formula	symmetry	method	result
3C-AlN	-	MEAM (force field)	unit cell volume 83.17 Å³; number of atoms in the cell 8
Ra₂BaTiO₅	C2/m	r²SCAN	unit cell volume 635.0 Å³; number of atoms in the cell 36; volume per atom 17.64 Å³
ScGa₄N₅	I4/m	r2SCAN+D3(BJ)-ATM	unit cell volume 195.4 Å³; number of formula units Z 2
Sc2MnFeAu8	I4/mmm	HSE	unit cell volume 424.2 Å³; number of atoms in the cell 24
PtAu4	Immm	SevenNet-l3i5 (machine-learned potential)	unit cell volume 174.7 Å³; number of atoms in the cell 10
PbSi₃	P3m1	r²SCAN	unit cell volume 292.5 Å³; number of atoms in the cell 12
HgZn(AsO₄)(OH)	Pnma	r2SCAN+rVV10	unit cell volume 410.8 Å³; number of atoms in the cell 36; volume per atom 11.41 Å³
2H-SiC	P6₃mc	GGA-PBEsol	unit cell volume 41.36 Å³; number of formula units Z 2